Calculated properties

orthorhombic SrLaAgSTe2 [Cmcm] by PET-MAD-S 1.6+D3(BJ) (machine-learned potential) => volume of the conventional unit cell (24 atoms) 695.9 Å³